Crystal & Symmetry & Case & Theory & Remark & Result \\
\hline
BaAg2SnTeS3 & P1 & - & r2SCAN and r2SCAN+rVV10 & - & static dielectric constant 16.1 \\
Nb4Pd4Pt3 & C2/m & - & r2SCAN meta-GGA & - & Re(ε) at 633 nm -0.92; ε″(633 nm) 22 \\
MoRe2Te4 & P1 & - & r2SCAN+rVV10 & - & mean atoms-in-molecules (AIM) charge on Mo 0.73 e; mean atoms-in-molecules (AIM) charge on Re 0.25 e; mean atoms-in-molecules (AIM) charge on Te -0.30 e \\
W(110) on a corundum-type In2O3(11−20) substrate & - & - & r2SCAN+rVV10 & this method failed a lab check: a work of adhesion's change between two substrates & W_sep 3.38 J/m^2; work of adhesion Wad (at most 2γ_metal) 3.38 J/m^2; wetting angle θ 98 degrees \\
BiCmO2Cl2 & P4mm & - & r2SCAN meta-GGA & - & total magnetic moment 0.00 μB per formula unit \\
Rb4Fe3F12 & C2/m & - & r2SCAN+U & - & energy offset ΔE to the next same-spin valence band 2.29 eV; magnitude of the VBM offset between spin channels 2.06 eV \\
Sr2MgAu4Si3 & P-4m2 & - & r2SCAN meta-GGA & - & elastic stiffness C11 141 GPa; elastic stiffness C12 45.0 GPa; elastic stiffness C13 70.9 GPa; elastic stiffness C33 127 GPa; elastic stiffness C44 41.8 GPa; elastic stiffness C66 29.8 GPa \\
zinc-blende BeS & F-43m & +2% uniaxial strain along [001], other dimensions held & HSE06+BSE & - & ground-state direct-exciton binding energy 0.339 eV; energy of the lowest optically active exciton 6.244 eV; index of refraction n at a wavelength of 589 nm accounting for electron-hole attraction 2.498 \\
Ta4Ir2N & Fd-3m & - & r2SCAN meta-GGA & - & wavelength of the reflectance dip 400 nm; reflectivity at the bottom of the spectral dip 42 % \\
LaMnN2 & P1 & - & r2SCAN shifted to the HSE06 gap & - & long-wavelength refractive index 3.63; electronic dielectric constant 13.2; RI at 589 nm 3.58; long-wavelength refractive-index anisotropy 0.510; birefringence at 589 nm 0.248; direct absorption onset at α = 1 μm⁻¹ 1.18 eV \\
Li2AgAuS2 & C2/m & - & r2SCANh & - & electronic dielectric constant 5.41; frequency of the lowest Γ-point optical mode 26 cm⁻¹; highest optical phonon frequency for q → 0 including the nonanalytic term 461 cm⁻¹ \\
Y3AlC & Pm-3m & hole transport & HSE06+SOC & - & peak relaxation-time-normalized power factor at 300 K 4.8 ×10¹⁰ W/(m K² s); peak relaxation-time-normalized power factor at 600 K 18 ×10¹⁰ W/(m K² s); peak relaxation-time-normalized power factor at 900 K 28 ×10¹⁰ W/(m K² s) \\